CaLa2SiO6 (R-3) by DFT-PBEsol -> elastic constant C13 101.9 GPa, elastic constant C33 264.0 GPa, elastic constant C44 49.87 GPa, Poisson's ratio (Hill average) 0.337, longitudinal speed of sound in a polycrystal 6.172 km/s, transverse speed of sound in a polycrystal 3.058 km/s
monoclinic ZnCu2GeTe3S (Cm), +1.2% uniaxial strain parallel to [010] by r2SCAN+rVV10 -> energy relative to the unstrained cell 0.865 meV/atom, uniaxial stress, positive in tension 0.939 GPa
monoclinic ReKBr6 (C2/c) by DFT-HSE06 -> calculated band gap 0.41 eV
orthorhombic Sc3SiSe2 (Immm) by PET-MAD-S 1.6 (machine-learned potential) -> volume 20.7 Å³ per atom
monoclinic SnGaZnAs3 (Cm) by DFT-HSE06 -> calculated least direct gap 0.81 eV
orthorhombic SnSr2 (Pnma), vanadium substituting for Sr, Wyckoff 4c, x = 0.15, y = 0.25, z = 0.57, in the chemical potential limit that most favors the defect by r2SCAN with HSE06 band edges -> formation energy with Fermi level at valence band top (charge +3) 2.42 eV, formation energy with Fermi level at valence band top (charge +2) 1.76 eV, formation energy with Fermi level at valence band top (charge +1) 1.56 eV, formation energy with Fermi level at valence band top (charge 0) 1.65 eV, formation energy with Fermi level at valence band top (charge -1) 2.23 eV, formation energy with Fermi level at valence band top (charge -2) 3.11 eV
monoclinic AgK5Cl6 (C2/m) by r2SCAN + spin-orbit coupling -> valence spin splitting 0.00 meV, valence spin splitting coefficient α 0.00 eV Å, conduction spin splitting 0.00 meV, conduction spin splitting coefficient α 0.00 eV Å
In0.0625Al0.9375N/In0.25Al0.5625Ga0.1875N heterojunction, (0001) orientation, at the in-plane lattice constant of GaN by HSE06 + spin-orbit coupling -> electron barrier from the first layer into the second -1.081 eV, calculated first layer's gap 4.718 eV, calculated second layer's gap 3.202 eV
Si2Se (Cmcm) by DFT-HSE06 -> electron effective mass 0.32 electron masses
Sc4Te4Se (C2/m), (31-2) surface, ending in Sc over Sc2Te4Se by r2SCAN+rVV10 -> outer atoms move out from slab middle (Sc) -0.31 Å
tetragonal PbCsI2F (P4/mmm) by r2SCAN+rVV10 -> energy above hull 82 meV/atom, cohesive energy 3.19 eV/atom, density 5.22 g/cm³, formation energy with spin-orbit coupling -1.592 eV/atom
monoclinic ZrTeS4 (P2/m) by r2SCAN+rVV10 -> elastic constant (C11) 134 GPa, elastic constant (C12) 28.0 GPa, elastic constant (C13) 11.1 GPa, elastic constant (C22) 125 GPa, elastic constant (C23) 10.3 GPa, elastic constant (C33) 30.7 GPa
rhombohedral YHBr2 (R3m) by r2SCAN + spin-orbit coupling -> r2SCAN gap with the coupling 4.00 eV
Cs2La2SSe3 (P3m1), +1.5% biaxial strain in the (0001) plane by r2SCAN+D3(BJ) -> energy relative to the unstrained cell 3.474 meV/atom, mean in-plane stress, positive in tension 1.049 GPa
monoclinic SnRhTi (Cm) by DFT-HSE06 -> electronic permittivity 21.8, refractive index 4.67, birefringence 0.133, reflectance below the gap 0.419, electronic polarisability 11.6 Å³ per formula unit
C7H3ClN2O2 (P-1), at 6 GPa by rVV10 (remark: doubtful) -> hole mass (harmonic mean over directions) 3.251 m_e
P6222 NbSi2(10-10) on Pm-3m SrTiO3(110) by r2SCAN+rVV10 with HSE06 band edges (remark: this method failed a lab check: a barrier's change between two metals on one substrate) -> electron barrier 0.11 eV, hole barrier 3.23 eV
CaPo (Fm-3m), start: r²SCAN by GW (G0W0 from r2SCAN) -> calculated band gap 2.87 eV
BiTe (P-3m1) by r2SCAN+rVV10 -> density 7.96 g/cm³, energy above competing phases 4 meV/atom, cohesive energy 2.73 eV/atom, states at Fermi level 0.02 per eV per atom; vs observed: density 8.23 g/cm³ (tsumoite, calculated from X-ray cell)
rhombohedral YAg2CsBr6 (R3) by r2SCAN+rVV10 -> field gradient Vzz (Cs) 6.17 ×10²¹ V/m², field gradient's asymmetry (Cs) 0.00, quadrupole coupling size (Cs) 0.512 MHz, highest NQR line (Cs) 0.110 MHz, field gradient Vzz (Y) -0.94 ×10²¹ V/m², field gradient's asymmetry (Y) 0.00
rhombohedral ordered Hg0.4Zn0.6S (R3m) by DFT-r2SCAN -> density 5.724 g/cm³, mean distance to the nearest neighbour 2.385 Å, lattice constant a 3.933 Å, lattice constant c 49.23 Å, mean distance from the Hg site to its 4 nearest neighbours 2.526 Å
LiCd2GaSe4 (I-42m) by vdW-DF-C09 -> volume 26.2 Å³ per atom
tetragonal Pd5La2Si2 (P4/mmm) by DFT-r2SCAN -> plasma frequency 3.66 eV, rms Fermi velocity 4.64 ×10⁵ m/s, resistivity times mean free path 18.4 ×10⁻¹⁶ Ω m², lowest plasma frequency 3.26 eV, highest plasma frequency 3.84 eV, resistivity times mean free path along best axis 17.1 ×10⁻¹⁶ Ω m²
Y3GaSe2 (C2/m) by DFT-r2SCAN -> bulk modulus 68 GPa